Simulation summary

formula, space group, case, theory, remark, static relative permittivity
Hf3PbO8, P-43m, -, r2SCAN meta-GGA, -, 33
CCdN₂, #166, -, r2SCAN meta-GGA, -, 11
ordered Mg₂Ta₀.₅Nb₀.₅N₃, #8, at a pressure of 10 GPa, DFT (PBEsol), -, 25
Al₂Bi₂O₇Sr, #155, -, r2SCAN meta-GGA, -, 12
Ruddlesden–Popper Nd₂O₅S₂Ti₂, -, -, r2SCAN meta-GGA, -, 86
O₄TaTl, #13, -, r2SCANh, -, 21
Ca₃Cl₂Cu₂O₄, #139, -, r2SCAN and HSE06, -, 12
Li₂O₄PtRb₂, #12, -, DFT (PBEsol), doubtful, 11